First-principles data

[DFT (LDA)] In2GaPBi2 (space group I-4m2): atomic volume = 30.4 Å^3/atom